DFT results

According to r2SCAN meta-GGA, MgZn3S4 (#115) has a volume of the conventional unit cell of 162.5 Å³, a number of atoms in the cell of 8 and a volume per atom of 20.31 Å³.
At the r2SCAN meta-GGA level, Li4Ag4Se3S (Cm) shows a cell volume V (24 atoms) of 468.1 Å³.
According to HSE06 hybrid DFT, Ag2SiS3 (#36) has a unit cell volume of 520.2 Å³ and a number of atoms in the cell of 24.
According to r2SCAN+rVV10, Ca3TmSb3 (Cc) has a cell volume V (28 atoms) of 810.0 Å³.